Calculated properties

According to r²SCAN, Ba6Ir5Te16 in C2/m has a net moment of 0.00 μB/formula unit.